[r2SCAN0] Ba1 Cu1 Dy2 O5 (space group Pnma, No. 62) (remark: 4f moments left out): spin contribution to the Cu magnetic moment = 0.75 μ_B